Compound & Space group & Theory & Remark & Result \\
\hline
BiGaZrO$_{5}$ & P-1 & r²SCAN+rVV10 & - & cell volume 821.1 Å³; number of formula units Z 8; volume per atom 12.83 Å³ \\
CaAl2O(BO3)2 & R-3c & DFT-r2SCAN & - & cell volume (hexagonal axes) 939.6 Å³; number of atoms in the cell 72 \\
HfZr$_{3}$N$_{4}$O$_{2}$ & Amm2 & DFT-PBEsol & doubtful: it relaxed to a cell whose proportions differ from the given one's by over 8% & cell volume 348.4 Å³; number of atoms in the cell 20; volume per atom 17.42 Å³ \\
ferric arsenate & Pnma & r²SCAN+U & - & cell volume 298.6 Å³; number of atoms in the cell 24 \\
zinc-blende quicklime & - & DFT (LDA) & - & cell volume (Z = 4) 134.2 Å³ \\
Zr$_{6}$NbZn$_{5}$ & Immm & DFT-r2SCAN & - & cell volume 450.2 Å³; number of atoms in the cell 24 \\
Sc$_{2}$Pt$_{4}$SiGe & Amm2 & DFT-PBEsol & - & cell volume 255.4 Å³; number of atoms in the cell 16 \\
Cs$_{2}$ZnNi$_{3}$S$_{4}$ & C222 & DFT-PBEsol & - & cell volume 403.4 Å³; number of atoms in the cell 20; volume per atom 20.17 Å³ \\
rock-salt mercury selenide & - & DFT-r2SCAN & - & cell volume 188.9 Å³; number of formula units Z 4 \\
SrCdGeO4 & I-4 & DFT-HSE06 & - & cell volume 218.3 Å³; number of formula units Z 2 \\
Cs$_{4}$Rb$_{2}$ZnCoO$_{5}$ & Cm & r²SCAN+U & - & cell volume (26 atoms) 627.4 Å³ \\
Cs$_{2}$PbSi & I4$_{1}$/a & DFT-r2SCAN & - & cell volume (Z = 16) 2755 Å³ \\